With r2SCAN, we obtain for BiCu<sub>2</sub>O<sub>2</sub>(AsO<sub>4</sub>) (No. 62) (at T = 600 K) a median free path ℓ of the phonons that carry heat of 4.5 nm, a κ-weighted median phonon speed of 1.9 km/s and a κ-weighted median phonon relaxation time of 2.7 ps. Calculations on PdGeF6 (R-3) (at 600 K) with r2SCAN yield a median free path ℓ of the phonons that carry heat of 18 nm, a κ-weighted median phonon speed of 3.1 km/s and a κ-weighted median phonon relaxation time of 5.9 ps.